{"formula": "HfMoAl", "sg": "Cmcm", "xc": "r2SCAN, quasi-harmonic to first order, at constant pressure, with the electrons' part, if any", "heat capacity at constant pressure at 300 K by r2SCAN [J/(mol K)]": 70.8}
{"formula": "Li₃TmZn₅", "sg": "P-3m1", "xc": "r2SCAN, quasi-harmonic to first order, at constant pressure, with the electrons' part, if any", "heat capacity at constant pressure at 300 K by r2SCAN [J/(mol K)]": 216.0}
{"formula": "AlB2-type ZrB₂", "experimental value": "heat capacity 48.37 J/(mol K) (AlB2 type, 298 K)", "xc": "r2SCAN, quasi-harmonic to first order, at constant pressure", "heat capacity at constant pressure at 300 K by r2SCAN [J/(mol K)]": 48.9}
{"formula": "Ag₁₀Te₄Br₃", "sg": "Cmcm", "xc": "r2SCAN, quasi-harmonic to first order, at constant pressure, with the electrons' part, if any", "heat capacity at constant pressure at 300 K by r2SCAN [J/(mol K)]": 437}
{"formula": "NaLi2Br3", "sg": "P-3m1", "xc": "r2SCAN, quasi-harmonic to first order, at constant pressure", "heat capacity at constant pressure at 300 K by r2SCAN [J/(mol K)]": 159.0}
{"formula": "Tl₂Ba₂O₃", "sg": "I2₁3", "xc": "r2SCAN, quasi-harmonic to first order, at constant pressure, with the electrons' part, if any", "heat capacity at constant pressure at 300 K by r2SCAN [J/(mol K)]": 169.4}
{"formula": "La₆Pd₁₃Cd₄", "sg": "Im-3m", "xc": "r2SCAN, quasi-harmonic to first order, at constant pressure, with the electrons' part, if any", "heat capacity at constant pressure at 300 K by r2SCAN [J/(mol K)]": 580}
{"formula": "IrSbS", "sg": "Pca2₁", "xc": "r2SCAN, quasi-harmonic to first order, at constant pressure, with the electrons' part, if any", "heat capacity at constant pressure at 300 K by r2SCAN [J/(mol K)]": 68.4}
{"formula": "NaLaS₂", "sg": "I4₁/amd", "xc": "r2SCAN, quasi-harmonic to first order, at constant pressure, with the electrons' part, if any", "heat capacity at constant pressure at 300 K by r2SCAN [J/(mol K)]": 96.8}
{"formula": "K₂HgSiSe₄", "sg": "I-42m", "xc": "r2SCAN+rVV10, quasi-harmonic to first order, at constant pressure", "heat capacity at constant pressure at 300 K by r2SCAN [J/(mol K)]": 194.4}
{"formula": "Sr₄Zn₂Sn₃N₈", "sg": "P-3m1", "xc": "r2SCAN+rVV10, quasi-harmonic to first order, at constant pressure", "heat capacity at constant pressure at 300 K by r2SCAN [J/(mol K)]": 360}
{"formula": "LiRh₂P", "sg": "Fm-3m", "xc": "r2SCAN, quasi-harmonic to first order, at constant pressure, with the electrons' part, if any", "heat capacity at constant pressure at 300 K by r2SCAN [J/(mol K)]": 90.4}